First-principles data

| compound | symmetry | case | theory | remark | result |
|---|---|---|---|---|---|
| Ag4 Cu3 | C2/m | (110) surface plane, slab thickness = 10.9 Å | HSEsol | doubtful: it includes the strain energy of another functional's geometry | γ_surf 1.3 J/m² |
| Al1 Cu1 Si1 Te4 | I4̄ | - | mTASK | - | electron effective mass 0.60 m_e |
| O8 P2 Sr1 V1 Zn1 | P1̄ | - | r²SCAN+U | - | electron effective mass 0.53 m_e |
| Bi1 O6 Sr2 Ta1 | Fm3̄m | - | DD-r²SCANH | - | computed band gap Eg 3.9 eV |
| Au1 Ca4 Pd3 | P4/mmm | - | r2SCAN meta-GGA | - | average interband ε₂ between 800 and 2500 nm 37 |
| LaFe12O19 | P63/mmc | - | r²SCAN+U | - | me* (DOS) 2.2 m_e; effective density of states in the conduction band at 300 K 7.9e+19 cm⁻³; E(next same-spin CB) − E(lowest CB) 0.00 eV; energy separation to the opposite-spin conduction band minimum 0.53 eV; hole effective mass 14 m_e; valence-band density-of-states effective mass 8.5 m_e |
| As6 Ga7 Sb1 | Imm2 | neutral V_As (site 3 of 3), 28-site supercell | HSE06 hybrid DFT | - | computed highest occupied to lowest unoccupied eigenvalue gap 0.000 eV |
| Ge1 P2 Sr5 | C2 | - | r2SCAN meta-GGA | - | crystal density 3.67 g cm⁻³; decomposition energy (negative if stable) 13 meV atom⁻¹; cohesive energy 3.47 eV atom⁻¹ |
| Cd1 Se1 Te3 Zn3 | Amm2 | - | DFT (PBEsol) | - | cell volume per atom 28 Å^3/atom |
| Mg1 Mn1 S4 Sn1 | Imma | - | r2SCAN meta-GGA | - | maximum local spin magnetic moment μ_spin within a sphere 4.33 μB; E(best non-AM order) − E(best AM order) -8.6 meV per magnetic atom |
| ScZn3 | Pm-3m | - | r2SCAN meta-GGA | - | magnetic moment per atom 0.0 Bohr magnetons per atom |
| Ce2 Se6 Tl3 Y1 | C2/m | - | r²SCAN+rVV10 | - | ΔE to next VB (same spin) 0.00 eV; E_VBM − E_VBM(opposite spin) 0.54 eV |
| Ba2 Cu1 F2 O2 | I4/mmm | - | r²SCAN+SOC | - | density of states N(E) averaged over approximately EF ± 0.4 eV 0.114 states/eV per atom |
| Cl5 Cs2 Fe1 | P2₁/c | 57Fe Mössbauer parameters | r²SCAN+rVV10 | - | δIS (Fe, rel. to α-Fe) 0.30 mm/s; quadrupole splitting ΔEQ of Fe -0.17 mm/s; principal component of the electric field gradient at the iron site -0.95 ×10²¹ V/m²; electric field gradient asymmetry η at the iron nucleus 0.55; spin magnetic moment within the sphere around the iron atom 3.79 μB |
| Cd2 Cl2 P1 | P2₁/c | - | r2SCAN meta-GGA | - | max. phonon frequency 474 cm-1; phonon band center 158 cm-1; equivalent Debye temperature for the first phonon frequency moment 303 K; width of the largest phonon bandgap 107 cm-1; zero-point energy 29.3 meV atom⁻¹; specific isochoric heat capacity cv at T = 298 K 0.357 J/(g K) |
| Pd2 Pt6 Zn1 | P4₂/mnm | - | r2SCAN meta-GGA | - | formation enthalpy -0.2 eV atom⁻¹ |
| Ga1 Pd1 Y2 | Amm2 | - | r2SCAN meta-GGA | - | nearest-neighbour Pd–Ga distance 2.79 Å; nearest-neighbour Y–Ga distance 2.99 Å; nearest-neighbour Y–Pd distance 3.01 Å |
| C₁₀H₁₃NO | P1 | - | HSE06 hybrid DFT | - | computed Eg (direct) 5.23 eV; computed band gap including spin-orbit coupling 5.17 eV |
| Ti2CoIr | P4/mmm | - | r2SCAN meta-GGA | - | magnitude of ms(Co) with SOC 1.66 μB; total spin magnetic moment with spin-orbit coupling 1.75 μB per formula unit |
| WSe₂/PtSTe heterobilayer | - | - | r²SCAN+rVV10 with HSE06 band edges | - | conduction band offset ΔEc (positive if lower in PtSTe) 0.239 eV |
| Fe3 Ni1 | P2/m | -1% uniaxial deformation along [100] | PBEsol+SOC | - | magnetic moment per atom 2.0 Bohr magnetons per atom |
| gamma-TaNO | - | -4.5% uniaxial deformation along [001] | r2SCAN meta-GGA | - | lowest ω_opt(Γ) (< 0 if imaginary) 47.68 cm-1; ⟨ε∞⟩ 6.803; directionally averaged long-wavelength refractive index 2.608 |
| Al2 Cu2 Se1 Te3 | C2 | CB electrons | r²SCAN with spin–orbit coupling | - | maximum power factor per unit relaxation time (PF/τ) for Seebeck magnitudes ≥ 100 μV/K at 300 K 1.6 ×10¹⁰ W/(m K² s); maximum power factor per unit relaxation time (PF/τ) for Seebeck magnitudes ≥ 100 μV/K at 600 K 33 ×10¹⁰ W/(m K² s) |
| C1 Eu1 Ni3 Sm4 | P2₁/m | - | r2SCAN meta-GGA | 4f moments left out; the magnetic order is undecided | maximum atomic magnetic moment μ_max 6.74 μB; magnetization 0.00 T; magnitude of the spin polarization at the Fermi level 0.00 %; FM stabilisation energy against the most favourable competing order -3 meV per magnetic atom |